Computed values

[SevenNet-0 (machine-learned potential)] MgO5Zn4 (space group #12): cell volume = 201.7 Å³, number of formula units Z = 2, volume per atom = 10.08 Å³
[r2SCAN] C5Nb2Ta3 (space group #12): cell volume = 223.8 Å³, number of formula units Z = 2, volume per atom = 11.19 Å³
[GAM] O6Pb2SnTi (space group #123): cell volume = 135.3 Å³, number of atoms in the cell = 10
[PET-OMAD-S (machine-learned potential)] double perovskite strontium aluminum tantalate: cell volume = 469.3 Å³, number of formula units Z = 4, volume per atom = 11.73 Å³
[r2SCAN] Mg3Se2Te (space group #164): cell volume = 134.2 Å³, number of atoms in the cell = 6
[r2SCAN] CNRuTa (space group #156): cell volume (Z = 1) = 43.33 Å³
[PBEsol] Hf2N3Ta (space group #8): cell volume (12 atoms) = 135.5 Å³, volume per atom = 11.29 Å³
[PET-MAD-S 1.6 (machine-learned potential)] Ga3Mg3Pt2Zn (space group #189): cell volume = 145.9 Å³, number of atoms in the cell = 9